Simulation summary

PBEsol gives SrPdMnSiGe in C2 a crystal density of 6.332 g/cm3, a mean distance to the closest neighbouring atom of 2.596 Å, a Ge–neighbour distance averaged over the 5 closest atoms of 2.524 Å and a Si–neighbour distance averaged over the 5 closest atoms of 2.466 Å.
r²SCAN+rVV10 gives NiAuBi$_2$ in P$\bar{3}$m1, No. 164 a crystal density of 12.66 g/cm3, a cohesive energy per atom of 3.47 eV/atom and a density of states at the Fermi energy of 0.44 per eV per atom.
HSE06 predicts that BeHgMnTe$_3$ in Imm2, No. 44 (remark: not the ground state) has a crystal density of 6.016 g/cm3, a mean distance to the closest neighbouring atom of 2.636 Å, an a of 4.315 Å, a lattice parameter b of 4.346 Å, a unit-cell parameter c of 19.06 Å and an average Mn-site bond length (4 nearest neighbors) of 2.745 Å.
r²SCAN+rVV10 predicts that non-crystalline Ti$_{0.39}$Si$_{0.37}$Hf$_{0.24}$O$_2$ (remark: a learned potential made the glass) has a volumetric mass density of 4.58 g/cm3.